According to PBE, monoclinic gallium(III) sulfide (No. 9) has a unit cell volume (Z = 4) of 457.4 Å³.